According to GW (G₀W₀@r²SCAN), MgV5O10 (P1) has a separation of the spin-resolved valence band edges E_v↑ and E_v↓ of 3.07 eV, a CBM splitting between the two spin channels of 0.46 eV, a Z(VBM) of 0.61 and a Z(CBM) of 0.62.